Computed values

With HSE06 with spin–orbit coupling, we obtain for p-type conduction in alpha-BeCl₂ (space group Ibam) a S (900 K, doping 1e+18 cm⁻³) of 824 μV/K, a S (900 K, doping 1e+19 cm⁻³) of 626 μV/K, a S (900 K, doping 1e+20 cm⁻³) of 428 μV/K and a S (900 K, doping 1e+21 cm⁻³) of 232 μV/K.

Calculations on n-type carriers in Ga₃AsS₃ (space group Cm) with HSE06 with spin–orbit coupling yield a S (900 K, doping 1e+18 cm⁻³) of -501 μV/K, a S (900 K, doping 1e+19 cm⁻³) of -312 μV/K and a S (900 K, doping 1e+20 cm⁻³) of -162 μV/K.

Calculations on holes in Pr2O2S (space group P-3m1) with r²SCAN with spin–orbit coupling yield a S (900 K, doping 1e+18 cm⁻³) of 744 μV/K, a S (900 K, doping 1e+19 cm⁻³) of 546 μV/K, a S (900 K, doping 1e+20 cm⁻³) of 350 μV/K and a S (900 K, doping 1e+21 cm⁻³) of 169 μV/K.

Calculations on n-type carriers in NbAs (space group I4₁md) with r²SCAN with spin–orbit coupling (remark: The undoped crystal's own electrons and holes change the coefficient by 10 μV/K or more up to 10²⁰ per cm³ at 300 K, up to 10²¹ at 600 K and up to 10²¹ at 900 K, and the second set's often at heavier doping and lower temperature too. Those values hang on the overlap, and on giving electrons and holes the same relaxation time. r2SCAN can close a real gap. HSE06 gives these bands no gap) yield a S (900 K, doping 1e+18 cm⁻³) of -10 μV/K, a S (900 K, doping 1e+19 cm⁻³) of -11 μV/K, a S (900 K, doping 1e+20 cm⁻³) of -26 μV/K and a S (900 K, doping 1e+21 cm⁻³) of -93 μV/K.

With HSE06 with spin–orbit coupling, we obtain for n-type carriers in Mg₂Cd₂TeSe₃ (space group C2) a S (900 K, doping 1e+18 cm⁻³) of -415 μV/K, a S (900 K, doping 1e+19 cm⁻³) of -224 μV/K and a S (900 K, doping 1e+20 cm⁻³) of -80 μV/K.

Calculations on p-type conduction in Cs₃PdH₅ (space group P4/mbm) with r²SCAN with spin–orbit coupling yield a S (900 K, doping 1e+18 cm⁻³) of 611 μV/K, a S (900 K, doping 1e+19 cm⁻³) of 414 μV/K, a S (900 K, doping 1e+20 cm⁻³) of 224 μV/K and a S (900 K, doping 1e+21 cm⁻³) of 76 μV/K.

Calculations on p-type conduction in Y₂TiSnO₇ (space group Imma) with r²SCAN with spin–orbit coupling yield a S (900 K, doping 1e+18 cm⁻³) of 831 μV/K, a S (900 K, doping 1e+19 cm⁻³) of 633 μV/K, a S (900 K, doping 1e+20 cm⁻³) of 435 μV/K and a S (900 K, doping 1e+21 cm⁻³) of 244 μV/K.

With HSE06 with spin–orbit coupling, we obtain for n-type carriers in Sr₂Ca₂P₂O (space group I4/mmm) a S (900 K, doping 1e+18 cm⁻³) of -508 μV/K, a S (900 K, doping 1e+19 cm⁻³) of -312 μV/K and a S (900 K, doping 1e+20 cm⁻³) of -138 μV/K.